compound, symmetry, functional, calculated E_gap [eV]
Pt₃TeSe₅, "R3, no. 146", HSE06+D3(BJ), 0.00